Calculated properties

Calculations on a-Ta0.5Ti0.22Ge0.2Nb0.08O2.29 with r²SCAN+rVV10 (remark: a learned potential made the glass; this method failed its lab check; its conductivities tend to be low) yield a thermal conductivity at 600 K from Allen-Feldman theory of 0.794 W m⁻¹ K⁻¹.

Calculations on a-InZnSnOx (In:Zn:Sn = 42:33:25) with r²SCAN+rVV10 (remark: a learned potential made the glass; this method failed its lab check; its conductivities tend to be low) yield a thermal conductivity at 600 K from Allen-Feldman theory of 0.903 W m⁻¹ K⁻¹.

With r²SCAN+rVV10, we obtain for amorphous silicon magnesium oxynitride (Si0.68Mg0.32O0.705N0.65) (remark: a learned potential made the glass; this method failed its lab check; its conductivities tend to be low) a thermal conductivity at 600 K from Allen-Feldman theory of 1.48 W m⁻¹ K⁻¹.

With r²SCAN+rVV10, we obtain for a-Te0.32Se0.24Sb0.22S0.22 (remark: a learned potential made the glass; this method failed its lab check; its conductivities tend to be low) a thermal conductivity at 600 K from Allen-Feldman theory of 0.154 W m⁻¹ K⁻¹.

Calculations on amorphous silicon-hydrogen (54 at.% Si and 46 at.% H, mass density 1.704 g cm⁻³) with r²SCAN+rVV10 (remark: a learned potential made the glass; this method failed its lab check; its conductivities tend to be low) yield a thermal conductivity at 100 K from Allen-Feldman theory of 0.258 W m⁻¹ K⁻¹, a thermal conductivity at 150 K from Allen-Feldman theory of 0.321 W m⁻¹ K⁻¹, a thermal conductivity at 200 K from Allen-Feldman theory of 0.363 W m⁻¹ K⁻¹, a thermal conductivity at 250 K from Allen-Feldman theory of 0.392 W m⁻¹ K⁻¹, a thermal conductivity at 400 K from Allen-Feldman theory of 0.436 W m⁻¹ K⁻¹ and a thermal conductivity at 500 K from Allen-Feldman theory of 0.450 W m⁻¹ K⁻¹.

With r²SCAN+rVV10, we obtain for a-Si0.69P0.21Al0.1O2.05 (remark: a learned potential made the glass; this method failed its lab check; its conductivities tend to be low) a thermal conductivity at 100 K from Allen-Feldman theory of 0.452 W m⁻¹ K⁻¹, a thermal conductivity at 150 K from Allen-Feldman theory of 0.626 W m⁻¹ K⁻¹, a thermal conductivity at 200 K from Allen-Feldman theory of 0.747 W m⁻¹ K⁻¹, a thermal conductivity at 250 K from Allen-Feldman theory of 0.835 W m⁻¹ K⁻¹, a thermal conductivity at 400 K from Allen-Feldman theory of 0.993 W m⁻¹ K⁻¹ and a thermal conductivity at 500 K from Allen-Feldman theory of 1.05 W m⁻¹ K⁻¹.

Calculations on a-Hf0.51Ta0.49O2.24 with r²SCAN+rVV10 (remark: a learned potential made the glass; this method failed its lab check; its conductivities tend to be low) yield a thermal conductivity at 100 K from Allen-Feldman theory of 0.377 W m⁻¹ K⁻¹, a thermal conductivity at 150 K from Allen-Feldman theory of 0.515 W m⁻¹ K⁻¹, a thermal conductivity at 200 K from Allen-Feldman theory of 0.621 W m⁻¹ K⁻¹, a thermal conductivity at 250 K from Allen-Feldman theory of 0.701 W m⁻¹ K⁻¹, a thermal conductivity at 400 K from Allen-Feldman theory of 0.837 W m⁻¹ K⁻¹ and a thermal conductivity at 500 K from Allen-Feldman theory of 0.882 W m⁻¹ K⁻¹.

Calculations on amorphous Si64N36 at 2.818 g/cm³ with r²SCAN+rVV10 (remark: a learned potential made the glass; this method failed its lab check; its conductivities tend to be low) yield a thermal conductivity at 100 K from Allen-Feldman theory of 0.459 W m⁻¹ K⁻¹, a thermal conductivity at 150 K from Allen-Feldman theory of 0.682 W m⁻¹ K⁻¹, a thermal conductivity at 200 K from Allen-Feldman theory of 0.832 W m⁻¹ K⁻¹, a thermal conductivity at 250 K from Allen-Feldman theory of 0.933 W m⁻¹ K⁻¹, a thermal conductivity at 400 K from Allen-Feldman theory of 1.08 W m⁻¹ K⁻¹ and a thermal conductivity at 500 K from Allen-Feldman theory of 1.13 W m⁻¹ K⁻¹.